First-principles data

ordered Sc$_3$CSe$_{0.5}$S$_{1.5}$ [C2/m] by DFT (r2SCAN) => ε$_2$^inter(3 eV) 6.3, ε$_2$^inter(5 eV) 8.1
gittinsite (CaO$_7$Si$_2$Zr), Zr-on-Si antisite defect by r2SCAN with HSE06 band edges => emission linewidth at 300 K for electron capture by the +1 charge state 0.82 eV
scheelite-type NaO$_4$Tc, free holes by HSE06 + spin-orbit coupling => thermopower S with 1e+18 carriers/cm³ at 300 K 755 μV K⁻¹, thermopower S with 1e+19 carriers/cm³ at 300 K 557 μV K⁻¹, thermopower S with 1e+20 carriers/cm³ at 300 K 360 μV K⁻¹, thermopower S with 1e+21 carriers/cm³ at 300 K 178 μV K⁻¹
GaI$_3$Li [P2$_1$/m] by r2SCAN+rVV10 => C$_{44}$ 9.8 GPa, C$_{55}$ 7.9 GPa, C$_{66}$ 9.9 GPa, C$_{15}$ -0.3 GPa, C$_{25}$ 0.9 GPa, C$_{35}$ 1.6 GPa
Mg6Cu2Al [Immm] by DFT (r2SCAN) => Cu 3d orbital occupancy per atom 9.8, E$_F$-referenced center of mass of the occupied Cu 3d partial DOS -3.46 eV, Al 3p orbital occupancy per atom 3.6, E$_F$-referenced center of mass of the occupied Al 3p partial DOS -2.67 eV
GeLa$_2$Pt$_6$ [C2/m] by DFT (r2SCAN) => electronic DOS at the Fermi energy 0.39 per eV per atom
brannerite-type MnO$_6$V$_2$ [C2/m], temperature: 600 K by r2SCAN+U => κ-weighted median phonon group velocity for transport along the most conductive direction 3.0 km/s, median τ$_{ph}$ (heat carriers, highest-κ direction) 0.36 ps
Ni$_2$Ti$_4$Zr [Cmmm] by DFT (r2SCAN) => C$_{11}$ 179 GPa, C$_{12}$ 116 GPa, C$_{13}$ 109 GPa, C$_{22}$ 182 GPa, C$_{23}$ 110 GPa, C$_{33}$ 185 GPa
Cu$_2$Ni$_3$Zn$_2$ [C2/m] by DFT (r2SCAN) => resistivity × MFP, worst axis 9.39 ×10⁻¹⁶ Ω m², transport spin polarisation 48 %
AlCaGePd [R3m] by PET-MAD-S 1.6 (machine-learned potential) (remark: without LO-TO splitting) => top zone-centre optical mode 336 cm-1
Bi$_2$Ca [I4$_1$/amd] by r2SCAN+rVV10 => ε$_2$^inter(0.5 eV) 56, ε$_2$^inter(0.75 eV) 39, ε$_2$^inter(1 eV) 35, ε$_2$^inter(1.25 eV) 28, ε$_2$^inter(1.5 eV) 24, ε$_2$^inter(2 eV) 20
Rb2KHoF6 [P21/c] by DFT (r2SCAN) => m*$_h$,b 29 m0
H$_6$OsTh [R$\bar{3}$m], (10$\bar{1}$0)-plane biaxial strain: +1% by DFT (r2SCAN) => lowest zone-center optical phonon frequency (negative if imaginary) 58.11 cm-1, average ε$_∞$ 8.148, directionally averaged long-wavelength refractive index 2.854
P63/mmc AuSn(10-10) on R3m MoS2(0001) by r2SCAN+rVV10 with HSE06 band edges (remark: this method failed a lab check: a barrier's change between two metals on one substrate) => electron Schottky barrier 0.42 eV, hole Schottky barrier 0.99 eV
ordered Cd$_{0.5}$Zn$_{0.5}$Se$_{0.5}$S$_{0.5}$ [P3m1] by r2SCAN + spin-orbit coupling => Seebeck coefficient at zero doping and T = 900 K -704 μV K⁻¹
AgPd$_3$ [Pmm2] by DFT (r2SCAN) => real dielectric function ε$_1$(633 nm) -8.6, imaginary dielectric function ε$_2$(633 nm) 17
Ca$_4$N$_4$Si [P2$_1$/c], native N interstitial, growth conditions giving the lowest defect formation energy by r2SCAN with HSE06 band edges (remark: further charges may be stable) => defect formation energy at mid-gap 1.66 eV
N$_2$W [Fd$\bar{3}$m], Ta replacing W, in equilibrium with the competing phases the host would decompose into by r2SCAN with HSE06 band edges => defect formation energy of the +1 charge state for E$_F$ at the valence band edge 2.29 eV
Be$_3$HgS$_7$Zn$_3$ [R3m] by DFT (PBEsol) => computed VBM–CBM gap 1.37 eV
As$_2$LaLiSr [P6$_3$mc] by r2SCAN+rVV10 => magnetic moment 0.00 μB per atom
Au$_2$BiSn [P$\bar{3}$m1] by PET-OMat-S (machine-learned potential) => energy per atom referenced to the P3m1 atomic arrangement 0.571 meV atom⁻¹
B$_2$STa$_3$ [P6$_3$/mmc] by DFT (r2SCAN) => electric field gradient (EFG) V$_{zz}$ at boron nuclei 0.40 ×10²¹ V/m², (V$_{xx}$ − V$_{yy}$)/V$_{zz}$ at the B site 0.00, absolute value of eQV_zz/h at the boron nucleus 0.395 MHz, position of the highest-frequency peak in the boron NQR spectrum 0.198 MHz, electric field gradient (EFG) V$_{zz}$ at sulfur nuclei 2.60 ×10²¹ V/m², (V$_{xx}$ − V$_{yy}$)/V$_{zz}$ at the S site 0.00
FrSb$_2$ [C2/m] by r2SCAN+rVV10 => electric field gradient (EFG) V$_{zz}$ at francium nuclei -16.9 ×10²¹ V/m², (V$_{xx}$ − V$_{yy}$)/V$_{zz}$ at the Fr site 0.88
NaH$_2$AsO$_4$·H$_2$O [P2$_1$/m], free holes by r2SCAN + spin-orbit coupling (remark: The holes are so heavy that they may hop rather than move in bands, which the calculation assumes) => (PF/τ)_max (300 K) 11 ×10¹⁰ W/(m K² s), (PF/τ)_max (600 K) 12 ×10¹⁰ W/(m K² s), (PF/τ)_max (900 K) 12 ×10¹⁰ W/(m K² s)